Simulation summary

Within r2SCAN+rVV10, a film of hexagonal TaSi$_{2}$(0001) on face-centered cubic Ag(111) is found to have a W$_{sep}$ of 2.59 J m⁻², a minimum distance across the interface d$_{min}$ of 2.63 angstrom and a contact potential of -0.169 eV.

manganostibite (Mn$_{7}$SbO$_{8}$(AsO$_{4}$)) was studied in r2SCAN+U shifted to the HSE06 gap, where its refractive index at 589 nm for light polarized along a equals 2.00, its n (E ∥ b, λ = 589 nm) equals 2.00 and its RI at 589 nm (along c) equals 1.99. Experiment gives it a refractive index of 1.95 (manganostibite, at 589 nm, single value).

Within r2SCAN+rVV10, La$_{2}$MgAs$_{2}$ in P4/mbm is found to have a L* of 72, a CIELAB red-green coordinate a* of 2, a b* coordinate in CIELAB colour space of 7 and a CIELAB chroma C* of 7.

Within DFT-r2SCAN, MnAu4Ga in P-1 is found to have a magnetic moment per atom of 0.00 μ_B/atom.